At the DFT-r2SCAN level, Ca3Ni3In in Cmcm shows an energy above the ground-state hull of 57 meV/atom, a cohesive energy of 3.44 eV atom⁻¹, a total DOS at the Fermi energy of 0.52 per eV per atom, a band value of the electronic specific heat coefficient of 8.61 mJ/(mol K²) and a theoretical density of 4.63 g/cm^3. At the DFT-r2SCAN level, Y4Rh7P6 in Im-3m shows an energy above the ground-state hull of 96 meV/atom, a cohesive energy of 5.61 eV atom⁻¹, a total DOS at the Fermi energy of 0.40 per eV per atom, a band value of the electronic specific heat coefficient of 16.1 mJ/(mol K²) and a theoretical density of 7.69 g/cm^3. According to DFT-r2SCAN, CeNi3In6 in Pmmn has an energy above the ground-state hull of 13 meV/atom, a cohesive energy of 3.58 eV atom⁻¹, a total DOS at the Fermi energy of 0.45 per eV per atom, a band value of the electronic specific heat coefficient of 10.5 mJ/(mol K²) and a theoretical density of 8.38 g/cm^3. According to DFT-r2SCAN, FeCo3 in P-1 has an energy above the ground-state hull of 22 meV/atom, a cohesive energy of 4.80 eV atom⁻¹, a total DOS at the Fermi energy of 0.75 per eV per atom, a band value of the electronic specific heat coefficient of 7.04 mJ/(mol K²) and a theoretical density of 8.64 g/cm^3. At the DFT-r2SCAN level, Ra4CmIr3O12 in C2/m shows an energy above the ground-state hull of 0.0 meV/atom, a cohesive energy of 5.39 eV atom⁻¹, a total DOS at the Fermi energy of 0.30 per eV per atom, a band value of the electronic specific heat coefficient of 0.85 ×10⁻⁴ k_B/K per atom, a theoretical density of 10.31 g/cm^3 and a net magnetic moment of 0.00 μB per formula unit. At the DFT-r2SCAN level, Nb5RuIr4 in P4/mmm shows an energy above the ground-state hull of 59 meV/atom, a cohesive energy of 7.19 eV atom⁻¹, a total DOS at the Fermi energy of 0.84 per eV per atom, a band value of the electronic specific heat coefficient of 19.9 mJ/(mol K²), a theoretical density of 14.01 g/cm^3 and a DFT+SOC formation energy of -0.490 eV atom⁻¹. According to DFT-r2SCAN, MgSc3Zr2N6 in C2/m has an energy above the ground-state hull of 13 meV/atom, a cohesive energy of 6.46 eV atom⁻¹, a total DOS at the Fermi energy of 0.13 per eV per atom, a band value of the electronic specific heat coefficient of 3.7 mJ/(mol K²) and a theoretical density of 5.13 g/cm^3. At the DFT-r2SCAN level, CaLa2Ga2 in P4/mbm shows an energy above the ground-state hull of 41 meV/atom, a cohesive energy of 3.67 eV atom⁻¹, a total DOS at the Fermi energy of 0.84 per eV per atom, a band value of the electronic specific heat coefficient of 9.95 mJ/(mol K²) and a theoretical density of 5.10 g/cm^3. At the DFT-r2SCAN level, Mo4InGaC2 in P-6m2 shows an energy above the ground-state hull of 78 meV/atom, a cohesive energy of 5.45 eV atom⁻¹, a total DOS at the Fermi energy of 0.58 per eV per atom, a band value of the electronic specific heat coefficient of 10.88 mJ/(mol K²) and a theoretical density of 8.83 g/cm^3. At the r²SCAN+rVV10 level, Au2SnTe in P21/m shows an energy above the ground-state hull of 105 meV/atom, a cohesive energy of 3.44 eV atom⁻¹, a total DOS at the Fermi energy of 0.27 per eV per atom, a band value of the electronic specific heat coefficient of 2.56 mJ/(mol K²), a theoretical density of 11.18 g/cm^3 and a DFT+SOC formation energy of -0.026 eV atom⁻¹. According to DFT-r2SCAN, Pd4Ag7Au in P-1 has an energy above the ground-state hull of 9 meV/atom, a cohesive energy of 3.41 eV atom⁻¹, a total DOS at the Fermi energy of 0.30 per eV per atom, a band value of the electronic specific heat coefficient of 8.6 mJ/(mol K²), a theoretical density of 11.62 g/cm^3 and a DFT+SOC formation energy of -0.083 eV atom⁻¹. At the DFT-r2SCAN level, ScFeC2 in P4/nmm shows an energy above the ground-state hull of 39 meV/atom, a cohesive energy of 6.27 eV atom⁻¹, a total DOS at the Fermi energy of 0.27 per eV per atom, a band value of the electronic specific heat coefficient of 2.56 mJ/(mol K²) and a theoretical density of 5.00 g/cm^3. At the DFT-r2SCAN level, ZrGa2Al in I-4m2 shows an energy above the ground-state hull of 28 meV/atom, a cohesive energy of 4.27 eV atom⁻¹, a total DOS at the Fermi energy of 0.27 per eV per atom, a band value of the electronic specific heat coefficient of 2.52 mJ/(mol K²) and a theoretical density of 6.20 g/cm^3. According to DFT-r2SCAN, Ce3Ru4Ge13 in P42mc has an energy above the ground-state hull of 68 meV/atom, a cohesive energy of 4.82 eV atom⁻¹, a total DOS at the Fermi energy of 0.49 per eV per atom, a band value of the electronic specific heat coefficient of 23.0 mJ/(mol K²) and a theoretical density of 7.94 g/cm^3. At the DFT-r2SCAN level, Pd12Cu6Au in R-3 shows an energy above the ground-state hull of 19 meV/atom, a cohesive energy of 4.07 eV atom⁻¹, a total DOS at the Fermi energy of 1.05 per eV per atom, a band value of the electronic specific heat coefficient of 47.1 mJ/(mol K²), a theoretical density of 11.52 g/cm^3 and a DFT+SOC formation energy of -0.073 eV atom⁻¹. At the DFT-r2SCAN level, LaAgAl6 in P4/mmm shows an energy above the ground-state hull of 31 meV/atom, a cohesive energy of 3.81 eV atom⁻¹, a total DOS at the Fermi energy of 0.25 per eV per atom, a band value of the electronic specific heat coefficient of 4.80 mJ/(mol K²) and a theoretical density of 4.17 g/cm^3. At the DFT-r2SCAN level, Ba6Os2ON6 in R-3 shows an energy above the ground-state hull of 0.0 meV/atom, a cohesive energy of 4.99 eV atom⁻¹, a total DOS at the Fermi energy of 0.26 per eV per atom, a band value of the electronic specific heat coefficient of 9.2 mJ/(mol K²), a theoretical density of 6.62 g/cm^3 and a DFT+SOC formation energy of -0.985 eV atom⁻¹. According to DFT-r2SCAN, VRh3Pt12 in P4/mmm has an energy above the ground-state hull of 32 meV/atom, a cohesive energy of 5.72 eV atom⁻¹, a total DOS at the Fermi energy of 1.36 per eV per atom, a band value of the electronic specific heat coefficient of 51.4 mJ/(mol K²), a theoretical density of 18.83 g/cm^3 and a DFT+SOC formation energy of -0.146 eV atom⁻¹. At the DFT-r2SCAN level, Ca2MgAg2 in P4/mbm shows an energy above the ground-state hull of 20 meV/atom, a cohesive energy of 2.59 eV atom⁻¹, a total DOS at the Fermi energy of 0.52 per eV per atom, a band value of the electronic specific heat coefficient of 6.20 mJ/(mol K²) and a theoretical density of 4.12 g/cm^3. At the DFT-r2SCAN level, Sc3GaTe2 in C2/m shows an energy above the ground-state hull of 48 meV/atom, a cohesive energy of 4.34 eV atom⁻¹, a total DOS at the Fermi energy of 0.21 per eV per atom, a band value of the electronic specific heat coefficient of 2.94 mJ/(mol K²), a theoretical density of 5.24 g/cm^3 and a DFT+SOC formation energy of -1.088 eV atom⁻¹. At the DFT-r2SCAN level, FeNi3Rh2 in C2/m shows an energy above the ground-state hull of 65 meV/atom, a cohesive energy of 4.94 eV atom⁻¹, a total DOS at the Fermi energy of 0.81 per eV per atom, a band value of the electronic specific heat coefficient of 11.52 mJ/(mol K²) and a theoretical density of 9.97 g/cm^3. According to DFT-r2SCAN, Ru3Al2B2 in Cmmm has an energy above the ground-state hull of 81 meV/atom, a cohesive energy of 6.01 eV atom⁻¹, a total DOS at the Fermi energy of 0.35 per eV per atom, a band value of the electronic specific heat coefficient of 5.81 mJ/(mol K²) and a theoretical density of 8.08 g/cm^3. According to DFT-r2SCAN, La21Mn8In7C12 in Fm-3m has an energy above the ground-state hull of 15 meV/atom, a cohesive energy of 4.90 eV atom⁻¹, a total DOS at the Fermi energy of 0.85 per eV per atom, a band value of the electronic specific heat coefficient of 96.5 mJ/(mol K²) and a theoretical density of 6.14 g/cm^3. At the DFT-r2SCAN level, YbSn in P4/mmm shows an energy above the ground-state hull of 13 meV/atom, a cohesive energy of 3.37 eV atom⁻¹, a total DOS at the Fermi energy of 0.61 per eV per atom, a band value of the electronic specific heat coefficient of 2.90 mJ/(mol K²), a theoretical density of 9.18 g/cm^3 and a DFT+SOC formation energy of -0.722 eV atom⁻¹.